Computed values

1. interface of cadmium telluride with CdS1−xTex (x = 0.75), (001) orientation, at the in-plane lattice constant of CdTe: HSE06+SOC electron barrier from the first layer into the second -0.265 eV, hole barrier from the first layer into the second 0.059 eV, calculated first layer's gap 1.266 eV, calculated second layer's gap 1.060 eV